Calculated properties

| Compound | Space group | Method | Result |
|---|---|---|---|
| 8H perovskite NaBa4Ru3O12 | - | r²SCAN + spin-orbit coupling | magnetocrystalline anisotropy constant 0.54 MJ/m³; magnetocrystalline anisotropy energy 0.31 meV per magnetic atom |
| MgFeAl4 | Pmma, #51 | r²SCAN + spin-orbit coupling | magnetocrystalline anisotropy constant 0.097 MJ/m³; magnetocrystalline anisotropy energy 0.058 meV per magnetic atom; spin-only magnetisation 0.11 T |
| Mn3B | Cmcm | r²SCAN + spin-orbit coupling | magnetocrystalline anisotropy constant 0.55 MJ/m³; magnetocrystalline anisotropy energy 0.050 meV per magnetic atom |
| Mn6CoRh | P4/mmm, #123 | r²SCAN + spin-orbit coupling | magnetocrystalline anisotropy constant 1.21 MJ/m³; magnetocrystalline anisotropy energy 0.12 meV per magnetic atom; μ₀H_a 3.5 T; hardness parameter κ 1.42; theoretical limit of the magnetic energy product (BH)_max 151 kJ/m³; spin-only magnetisation 0.87 T |
| TiCrP | P-62m | r²SCAN + spin-orbit coupling | magnetocrystalline anisotropy constant 0.091 MJ/m³; magnetocrystalline anisotropy energy 0.022 meV per magnetic atom; spin-only magnetisation 0.08 T |
| Hf2Fe3Ru | P6_3/mmc, #194 | r²SCAN + spin-orbit coupling | magnetocrystalline anisotropy constant 2.57 MJ/m³; magnetocrystalline anisotropy energy 0.48 meV per magnetic atom; μ₀H_a 8.1 T; hardness parameter κ 2.25; theoretical limit of the magnetic energy product (BH)_max 127 kJ/m³; spin-only magnetisation 0.80 T |
| LaMnTeO6 | C2/c | r²SCAN + spin-orbit coupling | magnetocrystalline anisotropy constant 0.98 MJ/m³; magnetocrystalline anisotropy energy 0.75 meV per magnetic atom; μ₀H_a 6.5 T; hardness parameter κ 2.92; theoretical limit of the magnetic energy product (BH)_max 29 kJ/m³; spin-only magnetisation 0.38 T |